First-principles data

1. SnSr2SbP [P21/m]: r²SCAN + SOC spin-orbit-induced spin splitting in the valence band 0.00 meV, spin-splitting coefficient α_VB 0.00 eV Å, conduction-band spin splitting 0.00 meV, linear spin-splitting coefficient of the conduction band 0.00 eV Å